trigonal AgAu₂ (space group P-3m1) / DFT-r2SCAN / interband ε2 (3 eV) 4.7 / interband ε2 (5 eV) 4.2
tetragonal Y₂MnO₄(AsO₄) (space group I-4m2) / r2SCAN+U / energy above hull 67 meV/atom / density 4.61 g/cm³
monoclinic Pb(N₃)Cl (space group P2₁/m) / DFT-r2SCAN / isochoric specific heat at 298 K 0.337 J/(g K)
orthorhombic Tl₂CuCdBr₅ (space group Cmc2₁) / r2SCAN+rVV10 / band centre from the valence band top (filled shells, Cd 4d) -9.04 eV / electrons per atom (filled shells, Br 4p) 5.5 / band centre from the valence band top (filled shells, Br 4p) -3.43 eV
orthorhombic RbSrCuF₆ (space group Imma) / DFT-r2SCAN / largest spin moment within a sphere 1.18 μB / mean spin splitting in the top 1 eV of filled states 0.018 eV / mean spin splitting in the bottom 1 eV of empty states 0.008 eV / best other order less best altermagnet 3.5 meV per magnetic atom
tetragonal ScInN₂ (space group P-4m2) / AM05 / highest zone-centre vibration of the computed cell 622.7 cm⁻¹ / energy of mixing from InN and ScN in the F-43m structure 0.056 meV/atom
monoclinic SrCa₃N₂Br₂ (space group Pm) / DFT-PBEsol / formation energy -1.52 eV per atom
triclinic C₁₀H₁₅N₃OS (space group P-1) / r2SCAN+rVV10 / elastic constant (C44) 10.6 GPa / elastic constant (C55) 7.6 GPa / elastic constant (C66) 10.1 GPa / elastic constant (C14) 1.9 GPa / elastic constant (C15) 6.1 GPa / elastic constant (C16) 0.6 GPa